First-principles data

| crystal | space group | functional | powder SHG coefficient [pm/V] | largest second-harmonic generation d coefficient for all-parallel polarisations [pm/V] | Miller's delta [pm/V] |
|---|---|---|---|---|---|
| orthorhombic B4H16NaY | C222_1, no. 20 | DFT-r2SCAN | 0.03 | 0.04 | 0.013 |